Simulation summary

At the r²SCAN level, Co2NiPtAl4 (R-3m) shows a m(Co) of 1.19 μB, a m(Ni) of 0.36 μB and a m(Pt) of 0.11 μB.

According to HSE06, the orthorhombic CaMnO3 (001) surface (terminated by 2 O, with O beneath, from the bulk band edges) has a surface EA of 4.79 eV.

According to rMS-RPBEl, HfNb2Mo (P4/mmm) has an atomic volume of 18.1 Å3/atom.

According to r2SCAN+rVV10, the PdTe(10-10) (P63/mmc)/Cu(110) (Fm-3m) interface has a work of separation per unit area of 1.78 J m-2, a shortest distance across the interface of 2.44 Å and a Φ(PdTe) − Φ(Cu) of 0.434 eV.

At the PBEsol level, Ba2SrSnO (P4/mmm) shows a lowest q = 0 optical phonon frequency ν_opt (minus sign if imaginary) of 50.48 1/cm.

At the r2SCAN+SOC level, RbKSr2Bi2 (P4mm) shows a valence-band spin-splitting energy of 0.00 meV, a conduction-band spin splitting Δ_c of 0.00 meV and a linear spin-splitting coefficient of the conduction band of 0.15 eV Å.

According to HSE06, KTl2IrCl8 (P2/m) has a calculated E_g^SOC of 0.00 eV.

According to r2SCAN with HSE06 band edges, N vacancy in Zn2VN3 (Cmc21) (site 8b at 0.15 0.18 0.39) has a no. of unpaired e⁻ (charge +3) of 0.00, a no. of unpaired e⁻ (charge +2) of 1, a no. of unpaired e⁻ (charge +1) of 0.00 and a no. of unpaired e⁻ (charge 0) of 1.

According to r2SCAN+rVV10 with HSE06 band edges, CaF2(110) (Fm-3m) on Sr2Ta2O7(010) (Cmcm) has a valence band step from Sr2Ta2O7 to CaF2 of -2.27 eV and a conduction band step from Sr2Ta2O7 to CaF2 of 2.87 eV.

According to r²SCAN, the mullite-type Al8O5(BO4)(BO3)3 (10-1) surface (terminated by 4 O, with Al, half a layer of Al2O2B4 and O beneath) has a calculated E_g(surface) of 3.51 eV.

At the HSE06 level, RbNiRuBr6 (P312) shows a magnitude of the largest Ni magnetic moment within atomic spheres of 1.65 μB and a magnitude of the largest Ru magnetic moment within atomic spheres of 0.79 μB.

At the r²SCAN level, the (110) surface of Pd5Al6 (C2/m) (11.0 Å film) shows an electronic DOS in a window of about ±0.2 eV centered on the Fermi energy of 0.425 states/eV per atom.

At the r²SCAN level, CaRhAg (Imma) shows a 11 component of the elastic stiffness tensor in Voigt notation of 165 GPa, a 12 component of the elastic stiffness tensor in Voigt notation of 63.2 GPa, a 13 component of the elastic stiffness tensor in Voigt notation of 79.9 GPa, a 22 component of the elastic stiffness tensor in Voigt notation of 133 GPa, a 23 component of the elastic stiffness tensor in Voigt notation of 83.0 GPa and a 33 component of the elastic stiffness tensor in Voigt notation of 130 GPa.

At the PBEsol level, InGeSb (P3m1) shows an electronic DOS in a window of about ±0.4 eV centered on the Fermi energy of 0.359 states/eV per atom and a maximum zone-centre phonon frequency ω_max of the modelled cell of 165.2 1/cm.

According to PET-MAD-S 1.6 (machine-learned potential), AgTeF6 (Fm-3m) (+1.6% biaxial strain in the (111) plane) has an atomic volume of 20.2 Å3/atom.

According to r²SCAN, AuIn3Sn (C2/m) has a per-atom electron population of the occupied Sn(5s) states of 1.6, a barycentre of the filled part of the Sn 5s band referenced to the Fermi energy of -6.67 eV, a per-atom electron population of the occupied Sn(5p) states of 2.4 and a barycentre of the filled part of the Sn 5p band referenced to the Fermi energy of -2.99 eV.